First-principles data

| compound | space group | functional | result |
|---|---|---|---|
| SrPbSO₆ | P312, no. 149 | DFT (r2SCAN) | volume of the unit cell 121.0 Å³; number of atoms in the cell 9 |
| La₆Ag₃Zn | P2₁/m, no. 11 | DFT (r2SCAN) | volume of the unit cell 592.6 Å³; number of formula units Z 2 |
| CoIrF₆ | R-3, no. 148 | r²SCAN+U | volume of the unit cell (hexagonal axes, Z = 3) 298.8 Å³ |
| Mg3ZnO4 | Pm-3m | DFT (r2SCAN) | volume of the unit cell 75.28 Å³; number of atoms in the cell 8; volume per atom 9.410 Å³ |